Within r2SCAN+U, hexagonal FeOF (P-6m2, #187) is found to have a cell volume of 36.93 Å³ and a number of atoms in the cell of 3. Within r2SCAN, BAlSb2 (R3m) is found to have a unit-cell volume (hexagonal axes, 12 atoms) of 284.8 Å³. HfRuSi (F-43m) was studied in MACE-MPA-0 (machine-learned potential), where its unit-cell volume (12 atoms) equals 219.2 Å³. orthorhombic Cu8GaGe2 (Immm, #71) was studied in HSE06, where its volume of the unit cell equals 291.3 Å³ and its number of formula units Z equals 2.